Simulation summary

r2SCAN predicts that BaPt4In6 (space group I-42m) (remark: metallic, and in good metals electrons carry most of the heat) has a ratio of bulk modulus to shear modulus of 1.94, a longitudinal sound velocity of 3.96 km s⁻¹, a shear wave velocity of 2.19 km s⁻¹, a Debye sound velocity v$_D$ of 2.44 km s⁻¹, a Debye temperature θ$_D$ of 255 K and a glass limit of κ$_{lat}$ of 0.57 W/(m·K).
r2SCAN+U gives Ca2CrRuO6 (space group P21/c) a ratio of bulk modulus to shear modulus of 1.89, a longitudinal sound velocity of 7.97 km s⁻¹, a shear wave velocity of 4.44 km s⁻¹, a Debye sound velocity v$_D$ of 4.95 km s⁻¹, a Debye temperature θ$_D$ of 661 K and a glass limit of κ$_{lat}$ of 1.9 W/(m·K).
r2SCAN predicts that Al$_4$Mn$_5$V (space group P4/mmm) (remark: metallic, and in good metals electrons carry most of the heat) has a ratio of bulk modulus to shear modulus of 1.43, a longitudinal sound velocity of 5.85 km s⁻¹, a shear wave velocity of 3.52 km s⁻¹, a Debye sound velocity v$_D$ of 3.89 km s⁻¹, a Debye temperature θ$_D$ of 481 K and a glass limit of κ$_{lat}$ of 1.2 W/(m·K).
r2SCAN gives Au$_6$Pd$_7$Ca$_4$ (space group Im$\bar{3}$m) (remark: metallic, and in good metals electrons carry most of the heat) a ratio of bulk modulus to shear modulus of 5.61, a longitudinal sound velocity of 3.45 km s⁻¹, a shear wave velocity of 1.31 km s⁻¹, a Debye sound velocity v$_D$ of 1.49 km s⁻¹, a Debye temperature θ$_D$ of 166 K and a glass limit of κ$_{lat}$ of 0.47 W/(m·K).
r2SCAN+rVV10 gives MoSeS (space group P$\bar{3}$m1) a ratio of bulk modulus to shear modulus of 1.75, a longitudinal sound velocity of 3.92 km s⁻¹, a shear wave velocity of 2.24 km s⁻¹, a Debye sound velocity v$_D$ of 2.48 km s⁻¹, a Debye temperature θ$_D$ of 275 K and a glass limit of κ$_{lat}$ of 0.64 W/(m·K).
r2SCAN+rVV10 gives NiTeSe$_4$ (space group C2/m) (remark: metallic, and in good metals electrons carry most of the heat) a ratio of bulk modulus to shear modulus of 3.00, a longitudinal sound velocity of 3.10 km s⁻¹, a shear wave velocity of 1.49 km s⁻¹, a Debye sound velocity v$_D$ of 1.68 km s⁻¹, a Debye temperature θ$_D$ of 176 K and a glass limit of κ$_{lat}$ of 0.42 W/(m·K).
r2SCAN gives Ti$_3$Sr$_4$O$_{10}$ (space group I4/mmm) a ratio of bulk modulus to shear modulus of 1.64, a longitudinal sound velocity of 7.63 km s⁻¹, a shear wave velocity of 4.42 km s⁻¹, a Debye sound velocity v$_D$ of 4.91 km s⁻¹, a Debye temperature θ$_D$ of 628 K and a glass limit of κ$_{lat}$ of 1.7 W/(m·K).
r2SCAN gives AuMg$_2$Ba (space group Cmcm) (remark: metallic, and in good metals electrons carry most of the heat) a ratio of bulk modulus to shear modulus of 1.78, a longitudinal sound velocity of 3.16 km s⁻¹, a shear wave velocity of 1.79 km s⁻¹, a Debye sound velocity v$_D$ of 1.99 km s⁻¹, a Debye temperature θ$_D$ of 194 K and a glass limit of κ$_{lat}$ of 0.40 W/(m·K).
r2SCAN gives IrNiSr (space group Imma) (remark: metallic, and in good metals electrons carry most of the heat) a ratio of bulk modulus to shear modulus of 2.54, a longitudinal sound velocity of 4.18 km s⁻¹, a shear wave velocity of 2.12 km s⁻¹, a Debye sound velocity v$_D$ of 2.38 km s⁻¹, a Debye temperature θ$_D$ of 271 K and a glass limit of κ$_{lat}$ of 0.69 W/(m·K).
r2SCAN+U gives β-FeNaO$_2$ a ratio of bulk modulus to shear modulus of 2.66, a longitudinal sound velocity of 5.82 km s⁻¹, a shear wave velocity of 2.91 km s⁻¹, a Debye sound velocity v$_D$ of 3.27 km s⁻¹, a Debye temperature θ$_D$ of 408 K and a glass limit of κ$_{lat}$ of 1.1 W/(m·K).
r2SCAN gives GaMgBa$_2$ (space group Cmcm) (remark: metallic, and in good metals electrons carry most of the heat) a ratio of bulk modulus to shear modulus of 1.71, a longitudinal sound velocity of 3.09 km s⁻¹, a shear wave velocity of 1.78 km s⁻¹, a Debye sound velocity v$_D$ of 1.97 km s⁻¹, a Debye temperature θ$_D$ of 179 K and a glass limit of κ$_{lat}$ of 0.34 W/(m·K).
r2SCAN predicts that Pt$_4$Mg$_8$B (space group Fd$\bar{3}$m) (remark: metallic, and in good metals electrons carry most of the heat) has a ratio of bulk modulus to shear modulus of 2.52, a longitudinal sound velocity of 4.47 km s⁻¹, a shear wave velocity of 2.28 km s⁻¹, a Debye sound velocity v$_D$ of 2.55 km s⁻¹, a Debye temperature θ$_D$ of 292 K and a glass limit of κ$_{lat}$ of 0.74 W/(m·K).
r2SCAN gives CrMn2GeC (space group I4/mcm) (remark: metallic, and in good metals electrons carry most of the heat) a ratio of bulk modulus to shear modulus of 3.88, a longitudinal sound velocity of 4.69 km s⁻¹, a shear wave velocity of 2.06 km s⁻¹, a Debye sound velocity v$_D$ of 2.32 km s⁻¹, a Debye temperature θ$_D$ of 303 K and a glass limit of κ$_{lat}$ of 0.94 W/(m·K).
r2SCAN gives CuNi (space group Pmmn) (remark: metallic, and in good metals electrons carry most of the heat) a ratio of bulk modulus to shear modulus of 2.78, a longitudinal sound velocity of 5.51 km s⁻¹, a shear wave velocity of 2.72 km s⁻¹, a Debye sound velocity v$_D$ of 3.05 km s⁻¹, a Debye temperature θ$_D$ of 410 K and a glass limit of κ$_{lat}$ of 1.2 W/(m·K).
r2SCAN predicts that NiPt2Al4 (space group R-3m) (remark: metallic, and in good metals electrons carry most of the heat) has a ratio of bulk modulus to shear modulus of 3.21, a longitudinal sound velocity of 5.14 km s⁻¹, a shear wave velocity of 2.41 km s⁻¹, a Debye sound velocity v$_D$ of 2.71 km s⁻¹, a Debye temperature θ$_D$ of 329 K and a glass limit of κ$_{lat}$ of 0.92 W/(m·K).
r2SCAN gives In$_3$CuY$_2$ (space group P3m1) (remark: metallic, and in good metals electrons carry most of the heat) a ratio of bulk modulus to shear modulus of 1.51, a longitudinal sound velocity of 4.37 km s⁻¹, a shear wave velocity of 2.59 km s⁻¹, a Debye sound velocity v$_D$ of 2.87 km s⁻¹, a Debye temperature θ$_D$ of 297 K and a glass limit of κ$_{lat}$ of 0.64 W/(m·K).
r2SCAN+rVV10 gives Ti$_2$HfS$_6$ (space group P$\bar{3}$1m) a ratio of bulk modulus to shear modulus of 1.42, a longitudinal sound velocity of 4.33 km s⁻¹, a shear wave velocity of 2.61 km s⁻¹, a Debye sound velocity v$_D$ of 2.89 km s⁻¹, a Debye temperature θ$_D$ of 315 K and a glass limit of κ$_{lat}$ of 0.71 W/(m·K).
r2SCAN+U gives CrCoGeO$_6$ (space group P4$_2$nm) a ratio of bulk modulus to shear modulus of 2.00, a longitudinal sound velocity of 8.63 km s⁻¹, a shear wave velocity of 4.73 km s⁻¹, a Debye sound velocity v$_D$ of 5.27 km s⁻¹, a Debye temperature θ$_D$ of 752 K and a glass limit of κ$_{lat}$ of 2.3 W/(m·K).
r2SCAN gives SnNiCu$_2$S$_4$ (space group P1) a ratio of bulk modulus to shear modulus of 2.78, a longitudinal sound velocity of 4.90 km s⁻¹, a shear wave velocity of 2.41 km s⁻¹, a Debye sound velocity v$_D$ of 2.71 km s⁻¹, a Debye temperature θ$_D$ of 302 K and a glass limit of κ$_{lat}$ of 0.76 W/(m·K).
r2SCAN predicts that Na2SbF5 (space group P212121) has a ratio of bulk modulus to shear modulus of 1.69, a longitudinal sound velocity of 3.26 km s⁻¹, a shear wave velocity of 1.87 km s⁻¹, a Debye sound velocity v$_D$ of 2.08 km s⁻¹, a Debye temperature θ$_D$ of 250 K and a glass limit of κ$_{lat}$ of 0.64 W/(m·K).
r2SCAN gives Ta$_3$SiN (space group Cmcm) (remark: metallic, and in good metals electrons carry most of the heat) a ratio of bulk modulus to shear modulus of 2.01, a longitudinal sound velocity of 5.61 km s⁻¹, a shear wave velocity of 3.07 km s⁻¹, a Debye sound velocity v$_D$ of 3.42 km s⁻¹, a Debye temperature θ$_D$ of 424 K and a glass limit of κ$_{lat}$ of 1.1 W/(m·K).
r2SCAN+rVV10 gives C$_{12}$H$_{14}$Cu$_3$I$_3$N$_4$S (space group P$\bar{1}$) a ratio of bulk modulus to shear modulus of 2.56, a longitudinal sound velocity of 2.86 km s⁻¹, a shear wave velocity of 1.45 km s⁻¹, a Debye sound velocity v$_D$ of 1.63 km s⁻¹, a Debye temperature θ$_D$ of 207 K and a glass limit of κ$_{lat}$ of 0.59 W/(m·K).
r2SCAN+U predicts that Ca2CoZrO6 (space group P21/c) has a ratio of bulk modulus to shear modulus of 1.97, a longitudinal sound velocity of 7.94 km s⁻¹, a shear wave velocity of 4.37 km s⁻¹, a Debye sound velocity v$_D$ of 4.87 km s⁻¹, a Debye temperature θ$_D$ of 644 K and a glass limit of κ$_{lat}$ of 1.8 W/(m·K).
r2SCAN+U predicts that Ba3MnRu2O9 (space group P-3m1) has a ratio of bulk modulus to shear modulus of 1.88, a longitudinal sound velocity of 6.04 km s⁻¹, a shear wave velocity of 3.37 km s⁻¹, a Debye sound velocity v$_D$ of 3.75 km s⁻¹, a Debye temperature θ$_D$ of 471 K and a glass limit of κ$_{lat}$ of 1.3 W/(m·K).